Compound & Symmetry & Functional & Volume of the conventional unit cell [Å³] & Number of atoms in the cell & Volume per atom [Å³] \\
\hline
Ca₂HfSnO₆ & Amm2, no. 38 & PBE & 278.0 & 20 & 13.90 \\